Calculations on orthorhombic MgGeN2 (temperature: 300, mass of: Ge, mass: 28.1) with Boltzmann equation in the hybrid HSE06, with Ge's mass set to 28.1 yield an average κL at 300 K (HSE06 BTE, one element's mass modified) of 77.83 W m⁻¹ K⁻¹, a largest principal value of the HSE06 BTE lattice thermal conductivity tensor at 300 K after mass substitution on one element of 79.46 W m⁻¹ K⁻¹, a phonon thermal conductivity κph in the lowest-κ direction at 300 K, from the Boltzmann equation with the HSE06 hybrid functional and a modified mass for one element of 76.68 W m⁻¹ K⁻¹, a κph along the most conductive direction divided by κph along the least conductive at 300 K (Peierls–Boltzmann equation, HSE06, one element's mass artificially changed) of 1.04, an average isotopically pure lattice thermal conductivity at 300 K (BTE, HSE06, atomic mass of one element changed) of 83.83 W m⁻¹ K⁻¹ and an average fractional linewidth Γ/ω at T = 300 K from the HSE06 phonon BTE with a fictitious mass for one atomic species of 0.36 %.